First-principles data

compound	space group	method	αV/3 (300 K) [ppm/K]	mode-averaged Grüneisen parameter at T = 300 K	heat capacity at 300 K under constant pressure [J/(mol K)]	standard entropy at 298.15 K [J/(mol K)]
Ta2NbB6	R-3m	PET-OMAD-S (machine-learned potential)	7.979	2.054	152.46	137.34